Computed values

| formula | symmetry | method | volume of the unit cell (hexagonal axes, Z = 6) [Å³] |
|---|---|---|---|
| InSe | R3m | PET-OMAD-S+D3(BJ) (machine-learned potential) | 327.6 |